DFT results

With DFT-HSE06, we obtain for Te at the Hf position in amorphous Hf16.67Si16.67O66.67 (remark: this method failed its lab check; a learned potential made the glass) a standard deviation over sites of the transition level above valence band (+2/+1) of 0.54 eV, a standard deviation over sites of the transition level above valence band (+1/0) of 0.31 eV, a standard deviation over sites of the transition level above valence band (0/-1) of 0.29 eV and a standard deviation over sites of the transition level above valence band (+2/0) of 0.38 eV. With DFT-r2SCAN, we obtain for Ti8Pd3Ag (P4/mmm) a states at the Fermi level per eV per atom of its element (Ti 3d) of 0.63, a states at the Fermi level per eV per atom of its element (Pd 4d) of 0.22 and a states at the Fermi level per eV per atom of its element (Ag 4d) of 0.053. With DFT-r2SCAN, we obtain for ScFe (#221) a density of states within about 0.2 eV of the Fermi level of 1.485 states/eV per atom, a mean Fermi velocity of 3.007 10⁵ m/s, a spin polarisation near the Fermi level of -65.27 % and a largest spin moment on one atom of 2.645 μB. Calculations on Eu2VF8 (P-1) with DFT-HSE06 yield a sizes of the largest moments within atomic spheres (Eu) of 6.32 μB and a sizes of the largest moments within atomic spheres (V) of 1.51 μB. Calculations on a Sc self-interstitial in Sc2GeTe4 (#12) with r²SCAN+rVV10 with HSE06 band edges (remark: further charges may be stable) yield a zero phonon line (hole capture at charge +2) of 0.51 eV, a relaxation energy (hole capture at charge +2) of 0.14 eV, a mean phonon energy (hole capture at charge +2) of 22 meV, a lower bound on the Huang Rhys factor (hole capture at charge +2) of 6.2, a classical barrier to nonradiative capture (hole capture at charge +2) of 0.25 eV and an emission peak if radiative (hole capture at charge +2) of 0.37 eV. Calculations on SrRh2Ga9 (#191) with DFT-r2SCAN yield a nearest neighbours (Rh–Ga) of 2.33 Å and a nearest neighbours (Sr–Ga) of 3.46 Å. With r²SCAN with HSE06 band edges, we obtain for In2AsP(001) contacted by Gd (remark: this method failed a lab check: a barrier's change between two contacts on one III–V crystal; this method failed a lab check: a barrier's change between two nitrides or other such compounds on Si or Ge; 4f levels left out) an electron barrier of -0.176 eV and a hole barrier of 0.927 eV. Calculations on hexagonal Ni3Sn (+1.6% biaxial (0001) strain at constant perpendicular cell length) with DFT-HSE06 yield a lowest optical phonon at the zone centre (negative if imaginary) of 93.70 cm⁻¹. With DFT-r2SCAN, we obtain for Sc2Ni2Zn3 (#12) a reflectance (450 nm) of 51 %, a reflectance (550 nm) of 55 %, a reflectance (633 nm) of 61 % and a reflectance (650 nm) of 62 %. Calculations on the (151) surface of BaCuAs2 (Cmcm) with r²SCAN+rVV10 yield a surface energy of 0.73 J/m2. With DFT-r2SCAN, we obtain for BaMgO2 (#129) an electron Frohlich coupling of 2.68, an electron polaron binding of 144 meV, an electron polaron mass of 0.93 m_e and a mean longitudinal polar phonon of 52 meV. Calculations on a Ge vacancy defect in ZnInGeAs3 (#8) (in the growth limit that most favours this defect) with r²SCAN+rVV10 with HSE06 band edges yield a formation energy with Fermi level at valence band top (charge +2) of 2.17 eV, a formation energy with Fermi level at valence band top (charge +1) of 2.29 eV, a formation energy with Fermi level at valence band top (charge 0) of 1.84 eV, a formation energy with Fermi level at valence band top (charge -1) of 2.48 eV and a formation energy with Fermi level at valence band top (charge -2) of 3.33 eV.